Simulation summary

trigonal Hf₂Sc₃CsN₆ (space group P-3m1) by DFT (r2SCAN) → conventional cell volume (12 atoms) 159.4 Å³, volume per atom 13.28 Å³
tetragonal Al₄Ru₂Ti₅Sc (space group I4mm) by DFT (r2SCAN) → unit cell volume (24 atoms) 379.3 Å³
tetragonal GaAuSiF₆ (space group P-42₁m) by DFT (r2SCAN) → cell volume V (Z = 4) 579.2 Å³
tetragonal InCuSiS₄ (space group I-4) by hybrid DFT (HSE06) → unit cell volume (14 atoms) 308.6 Å³
Mn2FeZnC (space group P4/mmm) by SCAN (remark: doubtful) → volume of the conventional unit cell (5 atoms) 58.89 Å³
CdGaAsO (space group P1) by r2SCAN+rVV10 → unit cell volume 587.2 Å³, number of atoms in the cell 32
Ni4In (space group Imma) by DFT (r2SCAN) → unit-cell volume (20 atoms) 246.8 Å³, volume per atom 12.34 Å³
triclinic AcBC₂N₂ (space group P-1) by DFT (r2SCAN) → cell volume (Z = 2) 183.6 Å³, volume per atom 15.30 Å³
2H-VTe₂ (space group P6₃/mmc) by HSE06+D3(BJ) → cell volume V 140.7 Å³, number of atoms in the cell 6
TiTaC (space group P3m1) by DFT (r2SCAN) → cell volume 40.26 Å³, number of atoms in the cell 3
monoclinic Zn₂AgMg₈ (space group C2/m) by DFT (r2SCAN) → conventional cell volume (22 atoms) 438.2 Å³
Na2TlGa (space group F-43m) by DFT (r2SCAN) → volume of the conventional unit cell (16 atoms) 366.6 Å³
monoclinic Sn₄AgAu₂Ni (space group P2/m) by DFT-PBEsol → cell volume (Z = 1) 166.7 Å³
cubic SnRhMn₂ by DFT (r2SCAN) → volume of the unit cell 252.2 Å³, number of atoms in the cell 16, volume per atom 15.76 Å³
rhombohedral Zr₂CS (space group R3m) by DFT-PBEsol → cell volume V (hexagonal axes) 180.1 Å³, number of atoms in the cell 12
hexagonal Sn₆Mn₆Hf (space group P6/mmm) by DFT (r2SCAN) → cell volume V (13 atoms) 241.9 Å³